r2SCAN predicts that UFe8Al4 (I4/mmm) has a states at the Fermi level per eV per atom of its element (U 6d) of 0.43, a states at the Fermi level per eV per atom of its element (U 5f) of 0.88, a states at the Fermi level per eV per atom of its element (Fe 3d) of 0.51 and a states at the Fermi level per eV per atom of its element (Al 3p) of 0.33.
r²SCAN+rVV10 predicts that TlRe3Se4Cl2 (P-1) has an electron density of states mass of 2.9 m_e, an effective density of conduction states at 300 K of 1.3e+20 per cm³, a distance to the next conduction band of 0.46 eV, a hole mass of 3.8 m_e, a hole density of states mass of 9.0 m_e and an effective density of valence states at 300 K of 6.7e+20 per cm³.
r²SCAN+rVV10 predicts that ilmenite-type TiSnO3 (R-3) has a hole mass (in the ab plane) of 0.39 m_e and a hole mass (along c) of 0.66 m_e.
r²SCAN+rVV10 predicts that Ca2BrClF2 (P4mm) has an isochoric specific heat at 298 K of 0.584 J/(g K).
r2SCAN gives Heusler Rh2MnSn(100) surface (terminated by 2 Rh over MnSn and, on the other side, terminated by MnSn over 2 Rh) a mean surface energy of 2.11 J/m² and a mean tensile surface stress averaged over directions of 2.9 N/m.
r2SCAN gives Sr2SeO5 (I4mm) (remark: signs depend on the cell's orientation) an electrons' part of the Pockels coefficient (r33) of 0.27 pm/V, an electrons' part of the Pockels coefficient (r51) of -0.26 pm/V and an electrons' part of the Pockels coefficient (r13) of -0.24 pm/V.
r2SCAN gives YPtP (P6_3/mmc) a states at the Fermi level per eV per atom of its element (Y 4d) of 0.51, a states at the Fermi level per eV per atom of its element (Pt 5d) of 0.12 and a states at the Fermi level per eV per atom of its element (P 3p) of 0.13.
r²SCAN+rVV10 gives KLiNpCl5 (C2/c) an energy above hull of 85 meV/atom, a cohesive energy of 4.06 eV/atom, a density of 3.27 g/cm³ and a formation energy with spin-orbit coupling of -2.275 eV/atom.